DFT results

At the DFT-r2SCAN level, TiScBa$_{2}$S$_{6}$ (space group R$\bar{3}$m) shows a width of the photon-energy range with hyperbolic dispersion of 0.00 eV and an absorptive part ε$_{2}$ of the interband dielectric function averaged from 800 to 2500 nm of 3.0. According to r2SCAN+rVV10, CuH$_{2}$S$_{4}$(10$\bar{1}$) (space group C2/m) has an electron work function of 4.5 eV. At the r2SCAN with HSE06 band edges level, NbCrN on SiGe(110) (remark: this method failed its lab check) shows a barrier height Φ$_{Bn}$ of 0.61 eV and a barrier height Φ$_{Bp}$ of 0.42 eV. According to DFT-r2SCAN, Sc$_{5}$Ge$_{3}$ (space group P6$_{3}$/mcm) (temperature: 300 K) (remark: metallic, and in good metals electrons carry most of the heat; the lattice part leaves out scattering by electrons, so may be too high) has a Wiedemann–Franz electronic thermal conductivity at 300 K of 8.5 W/m·K, a phononic part of the thermal conductivity of 7.0 W/m·K, an isotope-pure lattice thermal conductivity (LTC) of 7.4 W/m·K, a lattice thermal conductivity κ$_{L}$ for 100 nm grains of 4.8 W/m·K, a lattice thermal diffusivity of 3.7 mm²/s, a C$_{V}$ of 1.92 MJ/(m³ K) and an anharmonic phonon line width in % of frequency (heat-capacity-weighted average) of 0.66. At the WC level, a neutral F vacancy (4-fold site) in RbLi2F3 (space group I4/mmm) (30-atom cell) shows a total magnetic moment per cell of 1 Bohr magnetons and a highest spin moment of any atom of 0.024 Bohr magnetons. At the DFT-r2SCAN level, delta′-SrSiO3 (space group P21/c) (at 300 K) shows a phonon frequency below which 50% of the heat is carried of 55 cm⁻¹ and a phonon frequency below which 90% of the heat is carried of 155 cm⁻¹. At the DFT-HSE06 level, Ba2ScNpO6 (space group C2/m) shows a calculated band gap E$_{g}$ of 2.8 eV. At the DFT-r2SCAN level, Sc6Ni5Ru (space group Cmmm) shows an enthalpy of formation of -0.5 eV atom⁻¹. At the MACE-MPA-0 (machine-learned potential) level, WBa$_{3}$N$_{3}$ (space group Cmcm) shows a shear modulus (VRH average) of 21.46 GPa, a VRH-averaged elastic modulus E of 55.50 GPa, a Poisson's ratio (Voigt–Reuss–Hill average) of 0.293, a polycrystalline longitudinal sound velocity of 3.348 km s⁻¹, a polycrystalline transverse sound velocity of 1.811 km s⁻¹ and a θ$_{D}$ from the mean sound velocity of 211.2 K. At the DFT-r2SCAN level, Pu$_{2}$NiRbS$_{4}$ (space group Cmcm) shows a Ni local moment of -0.86 Bohr magnetons and a Pu local moment of 4.68 Bohr magnetons. At the DFT-r2SCAN level, CaB2O2(OH)4 (space group C2/c) shows a Bader volume averaged over Ca sites of 12.1 Å³, a Bader volume averaged over H sites of 1.9 Å³, a Bader volume averaged over B sites of 1.2 Å³ and a Bader volume averaged over O sites of 13.9 Å³. At the DFT-r2SCAN level, NiRh5Al6 (space group Immm) shows a net magnetization of 0.036 T and a spin polarization at the Fermi level of 1 %. According to r2SCAN + SOC, ScCuTe$_{2}$ (space group C2/m) (remark: The undoped crystal's own electrons and holes change the coefficient by 10 μV/K or more up to 10¹⁸ per cm³ at 300 K, up to 10¹⁹ at 600 K and up to 10²⁰ at 900 K, and the second set's often at heavier doping and lower temperature too. Those values hang on the gap, and on giving electrons and holes the same relaxation time. r2SCAN usually makes a gap too narrow. HSE06 gives these bands a gap of 0.48 eV) has an undoped electrical conductivity over relaxation time along the third principal axis at 300 K of 0.17 ×10¹⁸ per Ω m s, an undoped electrical conductivity over relaxation time along the third principal axis at 600 K of 1.6 ×10¹⁸ per Ω m s and an undoped electrical conductivity over relaxation time along the third principal axis at 900 K of 4.0 ×10¹⁸ per Ω m s. According to DFT-r2SCAN, ScMgYS$_{4}$ (space group Imma) has an energy above the convex hull of 16 meV/atom, a cohesive energy E$_{c}$ of 5.21 eV atom⁻¹ and a mass density of 2.94 g/cm³. According to DFT-HSE06, CsPaH2Cl8 (space group P-1) has a calculated band gap E$_{g}$ of 4.2 eV. According to DFT-r2SCAN, Gd$_{2}$RbCsO$_{4}$ (space group P$\bar{6}$m2) has a m$_{e}$* in the ab plane of 0.47 m₀ and an electron effective mass along [001] of 4.1 m₀.